First-principles data

BaPdZn₂Ga (P4/mmm) / r2SCAN meta-GGA / net magnetization 0.07 μ_B/atom
MnCoTe (F4̄3m), -1.5% strain applied along the [111] axis / rMS-RPBEl / net magnetization 1.33 μ_B/atom
Co₂PdTa₄Se₁₂ (C2/m) / r2SCAN+rVV10 / net magnetization 0.00 μ_B/atom
Fe₃N₂ (I4/mmm), -0.75% strain applied along the [100] axis / SCAN (remark: not the ground state) / net magnetization 0.00 μ_B/atom
VNi₁₄In (P4/mmm) / r2SCAN meta-GGA / net magnetization 0.41 μ_B/atom
BaLa₂ScO₅ (Immm) / r2SCAN meta-GGA / net magnetization 0.09 μ_B/atom
CsCuIrCl6 (P312) / DFT-LDA / net magnetization 0.11 μ_B/atom
MnIn₂PaO₆ (R3) / r2SCAN+U / net magnetization 0.59 μ_B/atom
InNpCl5 (C2/c) / r2SCAN+U / net magnetization 0.43 μ_B/atom
K2Nb6P3S6 (P63/mcm) / r2SCAN meta-GGA / net magnetization 0.00 μ_B/atom
SrTiN₂ (P4/nmm) / r2SCAN meta-GGA / net magnetization 0.00 μ_B/atom
half-Heusler MnNiSb (F-43m) / PBE0 / net magnetization 1.36 μ_B/atom; vs observed: saturation moment per atom = 1.33 μB (C1_b half-Heusler)